Calculated properties

- CsRb2TeF in P4/mmm: SevenNet-l3i5 (machine-learned potential) elastic constant C44 3.24 GPa, Poisson's ratio (Hill average) 0.328, longitudinal speed of sound in a polycrystal 2.367 km/s, transverse speed of sound in a polycrystal 1.198 km/s, elastic Debye temperature 120.1 K